Calculated properties

| formula | symmetry | theory | remark | net moment [μB per formula unit] |
|---|---|---|---|---|
| Mn$_2$Zr$_2$CSi$_2$ | I4/mmm | HSE06 | another spin order may be lower | 7.47 |